monoclinic In₈Rh₄Ru₂SrBa [P2/m, No. 10] was studied in r2SCAN meta-GGA, where its volume of the conventional unit cell equals 352.4 Å³ and its number of formula units Z equals 1.

trirutile Li₂GeF₆ was studied in HSE06 hybrid DFT, where its conventional cell volume (18 atoms) equals 186.7 Å³.

rhombohedral Fe₂Rb₂OCl₆ [R3̄m, No. 166] was studied in r²SCAN+U, where its cell volume V (hexagonal axes, 33 atoms) equals 1159 Å³.

FeCo2Pt4Ni [P2/m] was studied in DFT (PBEsol), where its unit cell volume (8 atoms) equals 104.2 Å³.

Within r2SCAN meta-GGA, Sr2RuMnO6 [P4/mcc] is found to have a unit cell volume (20 atoms) of 234.0 Å³ and a volume per atom of 11.70 Å³.

cubic Au₂Ba [Fd3̄m, No. 227] was studied in DFT (PBE), where its cell volume equals 617.0 Å³, its number of atoms in the cell equals 24 and its volume per atom equals 25.71 Å³.

chlorargyrite (AgCl) was studied in rVV10, where its cell volume V equals 174.8 Å³ and its number of atoms in the cell equals 8.

Within PBE0, tetragonal AlCd₂CuTe₄ [I4̄2m, No. 121] is found to have a conventional cell volume (Z = 2) of 500.1 Å³.

Within MACE-MPA-0 (machine-learned potential), ScPtCuAl [F-43m] is found to have a conventional cell volume (Z = 4) of 250.2 Å³.

zinc-blende GaN [F4̄3m, No. 216] was studied in TPSS, where its cell volume equals 92.91 Å³ and its number of atoms in the cell equals 8.

Within DFT (PBEsol), SC16 AlAs is found to have a cell volume of 335.3 Å³ and a number of atoms in the cell of 16.

Within DFT (PBEsol), In4BAs4Sb [R3m] is found to have a conventional cell volume (hexagonal axes) of 795.6 Å³ and a number of atoms in the cell of 30.

Within MACE-MPA-0 (machine-learned potential), orthorhombic Co₂CuSrF₈ [Cmmm, No. 65] is found to have a conventional cell volume of 345.4 Å³ and a number of formula units Z of 2.

monoclinic Bi₃O₄Cl [C2/c, No. 15] was studied in HSE06+D3, where its cell volume V (32 atoms) equals 579.5 Å³.

hexagonal Al₃BC [P6₃/mmc, No. 194] was studied in r2SCAN meta-GGA, where its cell volume (10 atoms) equals 123.1 Å³.

Within LDA+U, trigonal Be₂Cd₂STe₃ [P3m1, No. 156] is found to have a unit-cell volume of 200.3 Å³ and a number of formula units Z of 1.